KHgSb (P6_3/mmc), holes
functional: r2SCAN + spin-orbit coupling
remark: The undoped crystal's own electrons and holes change the coefficient by 10 μV/K or more up to 10¹⁸ per cm³ at 300 K, up to 10²⁰ at 600 K and up to 10²⁰ at 900 K, and the second set's often at heavier doping and lower temperature too. Those values, of which some even have their sign reversed, hang on the gap, and on giving electrons and holes the same relaxation time. r2SCAN usually makes a gap too narrow. HSE06 gives these bands a gap of 0.29 eV
Seebeck coefficient α for a doping density of 1e+18/cm³ at 300 K: 120 uV/K
Seebeck coefficient α for a doping density of 1e+19/cm³ at 300 K: 313 uV/K
Seebeck coefficient α for a doping density of 1e+20/cm³ at 300 K: 132 uV/K
Seebeck coefficient α for a doping density of 1e+21/cm³ at 300 K: 27 uV/K